## B2NAs (space group R3m)
PET-MAD-S 1.6 (machine-learned potential) results
cell volume V (hexagonal axes, Z = 3): 117.5 Å³

## C8H5NO (space group P21/c, monoclinic)
r²SCAN+rVV10 results
cell volume V (Z = 4): 588.6 Å³
volume per atom: 9.810 Å³

## Ga2Al5P4As3 (space group R3m, rhombohedral)
r²SCAN results
cell volume V (hexagonal axes): 901.5 Å³
number of formula units Z: 3

## NiAuIn (space group Imma, orthorhombic)
PET-OMat-S (machine-learned potential) results
cell volume V: 226.4 Å³
number of atoms in the cell: 12
volume per atom: 18.87 Å³

## BeAl6O10 (space group P21/c, monoclinic)
revTPSS results
cell volume V: 1194 Å³
number of atoms in the cell: 136
volume per atom: 8.780 Å³

## LaMoMnSi2 (space group I-4m2)
r²SCAN results
cell volume V: 186.7 Å³
number of atoms in the cell: 10
volume per atom: 18.67 Å³

## NbTa3Si4 (space group Pmmm)
GGA-PBEsol results
cell volume V: 123.6 Å³
number of formula units Z: 1

## AgNi3InBi (space group P-6m2)
GGA-PBE results
cell volume V: 99.25 Å³
number of formula units Z: 1

## S (space group P4/mmm, tetragonal)
PET-OMat-S (machine-learned potential) results
cell volume V: 17.23 Å³
number of atoms in the cell: 1

## Ti4Ag4Cu4Al3Ga (space group P-43m, cubic)
PET-OMAD-S (machine-learned potential) results
cell volume V: 235.3 Å³
number of atoms in the cell: 16
volume per atom: 14.71 Å³

## Co3TeO6 (space group C2/c, monoclinic)
r²SCAN+U results
cell volume V (120 atoms): 1357 Å³
volume per atom: 11.31 Å³

## Pd2InAl (space group P4/mmm, tetragonal)
LDA results
cell volume V: 60.72 Å³
number of formula units Z: 1